Simulation summary

DFT (r2SCAN) gives ordered ZrSiTe0.5S0.5 (P4mm, tetragonal) a quadrupole coupling size (S) of 8.07 MHz and a highest NQR line (S) of 4.03 MHz.
DFT (r2SCAN) predicts that SrPtIn4 (Pmma, orthorhombic) has a width of hyperbolic range of 0.00 eV and a mean interband ε2 from 800 to 2500 nm of 38.
r2SCAN+rVV10 predicts that AgSBr3 (P-1, triclinic) has a mean Bader charge (Ag) of 0.60 e, a mean Bader charge (S) of 0.13 e and a mean Bader charge (Br) of -0.24 e.
DFT (r2SCAN) gives Ta2VPt3 (Pmma) a plasma frequency of 3.69 eV, a rms Fermi velocity of 4.07 ×10⁵ m/s, a resistivity times mean free path of 16.3 ×10⁻¹⁶ Ω m², a lowest plasma frequency of 2.77 eV, a highest plasma frequency of 4.31 eV and a resistivity times mean free path along best axis of 12.9 ×10⁻¹⁶ Ω m².